DFT results

- Cs2PdAt2Cl4 (I4/mmm, No. 139): r2SCAN+rVV10 ab-plane hole mass 1.7 mₑ, c-axis hole effective mass 0.96 mₑ
- Ti2WSi6 (C222, No. 21): SevenNet-0 (machine-learned potential) volume per atom 14.0 Å³ per atom